Computed values

1. CaHgF4 (P4/mmm): PBEsol unit cell volume 82.96 Å³, number of formula units Z 1, volume per atom 13.83 Å³
2. BiIr2O7 (P4_122): r²SCAN+rVV10 unit cell volume (Z = 4) 509.6 Å³, volume per atom 12.74 Å³
3. Zn3S2Se (R3m): PBEsol+U unit-cell volume (hexagonal axes) 356.2 Å³, number of formula units Z 3
4. ZrTaN2 (P4/mmm): LDA unit-cell volume 43.48 Å³, number of atoms in the cell 4, volume per atom 10.87 Å³
5. Na3AuTe2 (R-3c): WC cell volume V (hexagonal axes, Z = 6) 1112 Å³
6. Nb2CoInS2 (Pm): PBE cell volume V 99.83 Å³, number of formula units Z 1
7. LiAgO2 (C2/m): r2SCAN conventional cell volume 86.80 Å³, number of atoms in the cell 8, volume per atom 10.85 Å³
8. InCuO (P2/c): MACE-MPA-0 (machine-learned potential) (remark: doubtful: it relaxed to a cell whose proportions differ from the given one's by over 8%) unit-cell volume 220.5 Å³, number of formula units Z 4
9. C54 TiGe2 (Fddd): PET-OMat-S (machine-learned potential) volume of the conventional unit cell 388.6 Å³, number of formula units Z 8, volume per atom 16.19 Å³
10. LuBi2O4Br (P4/mmm): r2SCAN unit cell volume (Z = 1) 136.8 Å³
11. BiMn4O3(SeO3)3 (P1): r2SCAN unit-cell volume (Z = 1) 246.6 Å³
12. Ba2SrFe2PbO9 (P-3m1): SevenNet-l3i5 (machine-learned potential) volume of the conventional unit cell 207.7 Å³, number of atoms in the cell 15
13. Mn3FeTiN4 (Cmm2): r2SCAN unit cell volume 208.4 Å³, number of formula units Z 2
14. V2MnFe (P4/mmm): PBEsol unit cell volume 45.52 Å³, number of formula units Z 1
15. Ga3V3N8 (P-6): PET-OMat-S (machine-learned potential) unit cell volume (Z = 1) 184.1 Å³
16. La6NiIr2 (P21/c): r2SCAN volume of the conventional unit cell 545.6 Å³, number of formula units Z 2, volume per atom 30.31 Å³